| crystal | space group | functional | result |
|---|---|---|---|
| Sr3In2 intermetallic | C2/c | DFT (r2SCAN) | stiffness coefficient c44 14.0 GPa; stiffness coefficient c55 21.9 GPa; stiffness coefficient c66 14.4 GPa; stiffness coefficient c15 -13.1 GPa; stiffness coefficient c25 8.9 GPa; stiffness coefficient c35 -1.7 GPa |
| Ti2AlSi3 (titanium aluminum silicide) | Amm2 | DFT (r2SCAN) | stiffness coefficient c44 114 GPa; stiffness coefficient c55 112 GPa; stiffness coefficient c66 154 GPa |
| VCo2Ni8 intermetallic | C2/m | DFT (r2SCAN) | stiffness coefficient c44 159 GPa; stiffness coefficient c55 77.2 GPa; stiffness coefficient c66 151 GPa; stiffness coefficient c15 -22.5 GPa; stiffness coefficient c25 -13.8 GPa; stiffness coefficient c35 26.5 GPa |
| ordered W0.5Mo0.5 | P-1 | DFT (r2SCAN) | stiffness coefficient c24 -0.1 GPa; stiffness coefficient c25 -0.3 GPa; stiffness coefficient c26 -8.2 GPa; stiffness coefficient c34 -0.3 GPa; stiffness coefficient c35 0.5 GPa; stiffness coefficient c36 -17.8 GPa |
| BaS4O13 | C2/c | DFT (r2SCAN) | stiffness coefficient c44 12.4 GPa; stiffness coefficient c55 19.5 GPa; stiffness coefficient c66 19.7 GPa; stiffness coefficient c15 6.5 GPa; stiffness coefficient c25 5.3 GPa; stiffness coefficient c35 8.3 GPa |
| YRhGa2 intermetallic | Cmcm | DFT (r2SCAN) | stiffness coefficient c44 52.7 GPa; stiffness coefficient c55 74.5 GPa; stiffness coefficient c66 4.2 GPa |
| B2 HfPt | Pm-3m | DFT (r2SCAN) | stiffness coefficient c11 225 GPa; stiffness coefficient c12 176 GPa; stiffness coefficient c44 48.0 GPa |
| Li3Ga(BO3)2 | P-1 | DFT (r2SCAN) | stiffness coefficient c24 -28.9 GPa; stiffness coefficient c25 -8.5 GPa; stiffness coefficient c26 12.7 GPa; stiffness coefficient c34 -38.6 GPa; stiffness coefficient c35 0.6 GPa; stiffness coefficient c36 0.6 GPa |
| VCr2Rh5 intermetallic | I4/mmm | DFT (r2SCAN) | stiffness coefficient c11 406 GPa; stiffness coefficient c12 73.6 GPa; stiffness coefficient c13 162 GPa; stiffness coefficient c33 342 GPa; stiffness coefficient c44 156 GPa; stiffness coefficient c66 76.1 GPa |
| CdCl2-type cadmium dibromide | - | r2SCAN+rVV10 | stiffness coefficient c11 52.9 GPa; stiffness coefficient c12 19.9 GPa; stiffness coefficient c13 10.5 GPa; stiffness coefficient c33 24.3 GPa; stiffness coefficient c44 6.5 GPa; stiffness coefficient c14 -1.7 GPa |
| Ba5Ti2N6 (barium titanium nitride) | P-1 | DFT (r2SCAN) | stiffness coefficient c11 93.6 GPa; stiffness coefficient c12 41.6 GPa; stiffness coefficient c13 39.2 GPa; stiffness coefficient c22 127 GPa; stiffness coefficient c23 50.2 GPa; stiffness coefficient c33 101 GPa |
| Ba4Pd3Zn intermetallic | Pmm2 | DFT (r2SCAN) | stiffness coefficient c11 47.7 GPa; stiffness coefficient c12 20.9 GPa; stiffness coefficient c13 20.5 GPa; stiffness coefficient c22 44.7 GPa; stiffness coefficient c23 21.3 GPa; stiffness coefficient c33 31.0 GPa |
| Ga2CrSbO8 | Cmmm | r2SCAN+U | stiffness coefficient c11 534 GPa; stiffness coefficient c12 45.1 GPa; stiffness coefficient c13 131 GPa; stiffness coefficient c22 341 GPa; stiffness coefficient c23 176 GPa; stiffness coefficient c33 463 GPa |
| τ-Co21Al2B6 | - | DFT (r2SCAN) | stiffness coefficient c11 312 GPa; stiffness coefficient c12 190 GPa; stiffness coefficient c44 123 GPa |
| CaLaSi (calcium lanthanum silicide) | Pnma | DFT (r2SCAN) | stiffness coefficient c11 84.6 GPa; stiffness coefficient c12 32.7 GPa; stiffness coefficient c13 31.5 GPa; stiffness coefficient c22 81.8 GPa; stiffness coefficient c23 35.1 GPa; stiffness coefficient c33 73.2 GPa |
| Sc2Au4ZnIn intermetallic | R-3m | DFT (r2SCAN) | stiffness coefficient c11 164 GPa; stiffness coefficient c12 102 GPa; stiffness coefficient c13 85.9 GPa; stiffness coefficient c33 178 GPa; stiffness coefficient c44 20.7 GPa; stiffness coefficient c14 -14.1 GPa |
| SrRuPF | P4/nmm | DFT (r2SCAN) | stiffness coefficient c11 184 GPa; stiffness coefficient c12 80.7 GPa; stiffness coefficient c13 59.6 GPa; stiffness coefficient c33 112 GPa; stiffness coefficient c44 40.8 GPa; stiffness coefficient c66 87.2 GPa |
| Mg(OTf)2 (MgC2S2O6F6) | R-3 | r2SCAN+rVV10 | stiffness coefficient c15 0.6 GPa |
| Ir6Sn5B2 | P-62m | DFT (r2SCAN) | stiffness coefficient c11 313 GPa; stiffness coefficient c12 130 GPa; stiffness coefficient c13 108 GPa; stiffness coefficient c33 430 GPa; stiffness coefficient c44 38.0 GPa |
| MoCrC | P21/c | DFT (r2SCAN) | stiffness coefficient c46 24.4 GPa |
| CaZn3O4 (calcium zinc oxide) | Cm | DFT (r2SCAN) | stiffness coefficient c44 22.7 GPa; stiffness coefficient c55 16.4 GPa; stiffness coefficient c66 29.1 GPa; stiffness coefficient c15 3.3 GPa; stiffness coefficient c25 0.1 GPa; stiffness coefficient c35 1.8 GPa |
| Mg3Rh4Cu intermetallic | Pmmm | DFT (r2SCAN) | stiffness coefficient c44 37.3 GPa; stiffness coefficient c55 92.8 GPa; stiffness coefficient c66 93.8 GPa |
| Y2BiSb (yttrium bismuth antimonide) | R-3m | r2SCAN+rVV10 | stiffness coefficient c11 112 GPa; stiffness coefficient c12 31.7 GPa; stiffness coefficient c13 45.5 GPa; stiffness coefficient c33 98.2 GPa; stiffness coefficient c44 53.8 GPa; stiffness coefficient c14 19.3 GPa |
| L21 Ni2ZrIn | - | DFT (r2SCAN) | stiffness coefficient c11 210 GPa; stiffness coefficient c12 126 GPa; stiffness coefficient c44 73.9 GPa |